Calculated properties

| compound | symmetry | functional | result |
|---|---|---|---|
| GaAlP₂ | #115 | PBEsol+D3(BJ) | cell volume 80.36 Å³; number of atoms in the cell 4 |
| V₄Nb₃ | #139 | PET-OMat-S (machine-learned potential) | cell volume (Z = 2) 218.5 Å³ |
| KLiCdO2 | C2/m | r2SCAN50+SOC | unit cell volume (Z = 4) 295.1 Å³; volume per atom 14.76 Å³ |
| Rb₃CdPu₂O₉ | #8 | DFT (r2SCAN) | unit cell volume 471.9 Å³; number of formula units Z 2 |
| SrCa2Pd3O6 | Cmmm | MACE-MPA-0 (machine-learned potential) | unit cell volume (Z = 2) 316.5 Å³ |
| MgHf₂Zr | #99 | DFT (r2SCAN) | cell volume V 90.42 Å³; number of formula units Z 1; volume per atom 22.61 Å³ |
| Hf3SnO8 | P4/mmm | DFT-PBE | unit-cell volume 132.1 Å³; number of atoms in the cell 12 |
| Cu2FeAl | P4/mmm | DFT (r2SCAN) | unit cell volume (4 atoms) 48.36 Å³ |
| VNb5Sn2 | P-4m2 | DFT-PBEsol | unit-cell volume (Z = 1) 141.2 Å³; volume per atom 17.64 Å³ |
| Ni3SnPbS2 | R-3m | DFT (r2SCAN) | unit-cell volume (hexagonal axes, 21 atoms) 357.4 Å³ |
| LiCrS2 | R-3m | DFT-PBE | unit cell volume (hexagonal axes) 189.2 Å³; number of formula units Z 3 |
| Ti₂CO₂ | #119 | LDA+U | unit cell volume 121.3 Å³; number of atoms in the cell 10; volume per atom 12.13 Å³ |
| MnNiAgGa | #99 | DFT-PBE | unit-cell volume 56.89 Å³; number of formula units Z 1; volume per atom 14.22 Å³ |
| CsSr₂BiO₅ | #71 | hybrid DFT (HSE06) | volume of the conventional unit cell 316.9 Å³; number of atoms in the cell 18; volume per atom 17.60 Å³ |
| VAu | #129 | DFT-PBEsol | volume of the conventional unit cell 60.16 Å³; number of formula units Z 2; volume per atom 15.04 Å³ |
| tin nitride (Sn₃N₄) | #220 | PET-OMAD-S+D3(BJ) (machine-learned potential) | cell volume V (Z = 4) 399.7 Å³; volume per atom 14.27 Å³ |
| rock-salt YTe | Fm-3m | r2SCAN+rVV10 | cell volume 231.3 Å³; number of formula units Z 4 |
| TiSiOF₆ | #2 | r2SCAN+rVV10 | unit-cell volume 471.2 Å³; number of atoms in the cell 36 |
| L12 FePd3 | Pm-3m | AM05 | unit cell volume (Z = 1) 56.11 Å³ |
| 211 MAX phase Nb₂AlC | - | DFT-PBEsol | volume of the conventional unit cell (Z = 2) 114.3 Å³ |
| Rb₂PtC₂ | #164 | MS2 | conventional cell volume (5 atoms) 132.2 Å³ |
| Mg₄HgPbSe₄Te₂ | #8 | SevenNet-0 (machine-learned potential) | unit cell volume 756.3 Å³; number of formula units Z 2; volume per atom 31.51 Å³ |
| CaRh₂Ga₅ | #71 | DFT (r2SCAN) | unit-cell volume (16 atoms) 282.6 Å³ |
| chromium nitride (CrN) | #194 | MACE-MPA-0 (machine-learned potential) | cell volume 65.02 Å³; number of formula units Z 4 |